Simulation summary

* orthorhombic Cu2Ga3Zr2 (space group Cmcm, #63): r2SCAN meta-GGA magnetic moment 0.00 μB per atom
* trigonal Cs6OPo2 (space group P-3m1, #164): r2SCAN+rVV10 field gradient Vzz (Cs) -11.9 ×10²¹ V/m², field gradient's asymmetry (Cs) 0.91, quadrupole coupling size (Cs) 0.984 MHz, highest NQR line (Cs) 0.192 MHz, field gradient Vzz (Po) -2.06 ×10²¹ V/m², field gradient's asymmetry (Po) 0.00
* orthorhombic Ag2STe (space group Cmc2_1, #36), negative charge carriers (e⁻): HSE06+SOC highest power factor over relaxation time (300 K) 6.4 ×10¹⁰ W/(m K² s), highest power factor over relaxation time (600 K) 21 ×10¹⁰ W/(m K² s), highest power factor over relaxation time (900 K) 36 ×10¹⁰ W/(m K² s)
* tetragonal Ge2IrMo2 (space group P4/mbm, #127): DFT (PBEsol) formation energy 0.02 eV per atom
* monoclinic CO4Tl4 (space group Pc, #7): r2SCAN+rVV10 volume 19.8 Å³ per atom
* monoclinic CaInNaPbSe4 (space group C2/c, #15): r2SCAN meta-GGA magnetic moment 0.00 μB per atom
* AlDyO3 perovskite(100), top layer 2 O, then Dy: r2SCAN meta-GGA surface energy 1.76 J/m²
* Mg2Zr2Rh3 (space group R-3m): r2SCAN meta-GGA reflectance (450 nm) 40 %, reflectance (550 nm) 52 %, reflectance (633 nm) 52 %, reflectance (650 nm) 52 %
* Ba2Ir2In3Sn (space group Cm): r2SCAN meta-GGA elastic constant (C11) 56.3 GPa, elastic constant (C12) 34.4 GPa, elastic constant (C13) 32.7 GPa, elastic constant (C22) 117 GPa, elastic constant (C23) 66.4 GPa, elastic constant (C33) 102 GPa
* RbNaS (space group P4/nmm), interstitial H: DD-RSH-CAM transition level above valence band (+1/-1) 3.30 eV, transition level below conduction band (+1/-1) 1.47 eV
* rhombohedral IrO6Sc3 (space group R-3, #148): r2SCAN meta-GGA vibrational free energy (50 K) 69 meV/atom, vibrational free energy (100 K) 68 meV/atom, vibrational free energy (200 K) 61 meV/atom, vibrational free energy (298 K) 47 meV/atom, vibrational free energy (600 K) -32 meV/atom, vibrational free energy (1000 K) -191 meV/atom
* hexagonal As3Ga4Sb (space group P6_3mc, #186): DFT (PBEsol) shear modulus (Hill average) 37.94 GPa, Young's modulus (Hill average) 94.77 GPa, elastic constant C11 118.7 GPa, elastic constant C12 41.51 GPa, elastic constant C13 26.86 GPa, elastic constant C33 138.5 GPa
* SrScZn2Ga2 (space group P-3m1): r2SCAN meta-GGA states at the Fermi level per eV per atom of its element (Sr 4d) 0.53, states at the Fermi level per eV per atom of its element (Sc 3d) 0.59, states at the Fermi level per eV per atom of its element (Zn 3d) 0.016, states at the Fermi level per eV per atom of its element (Ga 4s) 0.015, states at the Fermi level per eV per atom of its element (Ga 4p) 0.42
* hexagonal CuSnZr (space group P6_3mc, #186): r2SCAN-L density of states within about 0.2 eV of the Fermi level 0.376 states/eV per atom
* tetragonal Ga2Te4Zn (space group P-42m, #111), mobile holes (h⁺): HSE06+SOC Seebeck coefficient at 600 K (doping 1e+18 per cm³) 580 μV/K, Seebeck coefficient at 600 K (doping 1e+19 per cm³) 384 μV/K, Seebeck coefficient at 600 K (doping 1e+20 per cm³) 201 μV/K, Seebeck coefficient at 600 K (doping 1e+21 per cm³) 75 μV/K
* rhombohedral HfMo3Nb (space group R3m, #160): HSE06 hybrid DFT (remark: without LO-TO splitting) highest zone-center phonon 238 cm⁻¹